Calculated properties

Task: estimate the DFT-r2SCAN result for CoNi (Pmmn).
Answer: DOS at the Fermi level 0.63 per eV per atom

Q: What does PET-OMAD-S (machine-learned potential) give for Mg8ScPt6 (R-3) (remark: without LO-TO splitting)?
A: The highest Γ-point phonon frequency is 320 cm^-1.